Calculated properties

| crystal | theory | linear specific heat coefficient γ [mJ/(mol K²)] |
|---|---|---|
| β-cobalt monoaluminide (CoAl) | PBEsol+DMFT | 2.120 |